DFT results

When MgCu3O4 (space group Amm2) is calculated with r²SCAN, the unit cell volume is 192.8 Å³ and the number of formula units Z is 2. When HfTaNb2C2 (space group P3m1) is calculated with r2SCAN+rVV10, the cell volume V is 87.07 Å³ and the number of formula units Z is 1. We ran r²SCAN on ordered HgSe0.5Te0.5 (space group R3m) and found that its cell volume V (hexagonal axes, 12 atoms) is 390.0 Å³. When Pb2BiTaO6 (space group P4/mmm) is calculated with GGA-PBEsol, the volume of the unit cell (Z = 1) is 150.1 Å³ and the volume per atom is 15.01 Å³.